Computed values

Hg3AsF6 (space group Immm)
functional: r2SCAN
smallest principal value of the plasma frequency tensor: 0.12 eV
maximum plasma frequency over all directions: 6.24 eV
square root of the Fermi-surface average of v_F²: 15.77 10⁵ m/s
ρλ product: 59.4 10⁻¹⁶ Ω m²
resistivity times electron mean free path along the axis where the product is smallest: 19.8 10⁻¹⁶ Ω m²
current spin polarisation (positive for majority spin): 0.0 %

tetragonal Os2ThSi2 (space group I4/mmm)
functional: r2SCAN
smallest principal value of the plasma frequency tensor: 3.51 eV
maximum plasma frequency over all directions: 5.55 eV
square root of the Fermi-surface average of v_F²: 4.99 10⁵ m/s
ρλ product: 14.4 10⁻¹⁶ Ω m²
resistivity times electron mean free path along the axis where the product is smallest: 9.2 10⁻¹⁶ Ω m²
resistivity–mean free path product along the least favorable axis: 20.1 10⁻¹⁶ Ω m²

NiPo2Cl (space group R-3m)
functional: r2SCAN
smallest principal value of the plasma frequency tensor: 2.12 eV
maximum plasma frequency over all directions: 4.21 eV
square root of the Fermi-surface average of v_F²: 6.04 10⁵ m/s
ρλ product: 22.7 10⁻¹⁶ Ω m²
resistivity times electron mean free path along the axis where the product is smallest: 17.2 10⁻¹⁶ Ω m²
resistivity–mean free path product along the least favorable axis: 64.0 10⁻¹⁶ Ω m²

rhombohedral Hf3NaN4 (space group R-3m)
functional: r2SCAN
smallest principal value of the plasma frequency tensor: 0.73 eV
maximum plasma frequency over all directions: 4.10 eV
square root of the Fermi-surface average of v_F²: 5.99 10⁵ m/s
ρλ product: 26.0 10⁻¹⁶ Ω m²
resistivity times electron mean free path along the axis where the product is smallest: 17.6 10⁻¹⁶ Ω m²
resistivity–mean free path product along the least favorable axis: 550.9 10⁻¹⁶ Ω m²

monoclinic Pt2Sc5 (space group C2/c)
functional: PBE
smallest principal value of the plasma frequency tensor: 1.71 eV
maximum plasma frequency over all directions: 1.80 eV
square root of the Fermi-surface average of v_F²: 1.31 10⁵ m/s
ρλ product: 23.3 10⁻¹⁶ Ω m²
resistivity times electron mean free path along the axis where the product is smallest: 22.6 10⁻¹⁶ Ω m²
resistivity–mean free path product along the least favorable axis: 23.8 10⁻¹⁶ Ω m²

YZn12 (space group I4/mmm)
functional: PBE
smallest principal value of the plasma frequency tensor: 4.98 eV
maximum plasma frequency over all directions: 6.72 eV
square root of the Fermi-surface average of v_F²: 10.01 10⁵ m/s
ρλ product: 16.3 10⁻¹⁶ Ω m²
resistivity times electron mean free path along the axis where the product is smallest: 11.7 10⁻¹⁶ Ω m²
resistivity–mean free path product along the least favorable axis: 20.2 10⁻¹⁶ Ω m²

tetragonal Bi2Rh6Cs3As4 (space group I4/mmm)
functional: r2SCAN
smallest principal value of the plasma frequency tensor: 0.92 eV
maximum plasma frequency over all directions: 3.64 eV
ρλ product: 30.4 10⁻¹⁶ Ω m²
resistivity times electron mean free path along the axis where the product is smallest: 21.0 10⁻¹⁶ Ω m²
resistivity–mean free path product along the least favorable axis: 301.1 10⁻¹⁶ Ω m²
square root of the Fermi-surface average of v_F²: 5.48 10⁵ m/s

rhombohedral SnPd2Mg2 (space group R-3m)
functional: r2SCAN
smallest principal value of the plasma frequency tensor: 5.66 eV
maximum plasma frequency over all directions: 7.25 eV
square root of the Fermi-surface average of v_F²: 9.80 10⁵ m/s
ρλ product: 10.8 10⁻¹⁶ Ω m²
resistivity times electron mean free path along the axis where the product is smallest: 9.8 10⁻¹⁶ Ω m²
resistivity–mean free path product along the least favorable axis: 13.7 10⁻¹⁶ Ω m²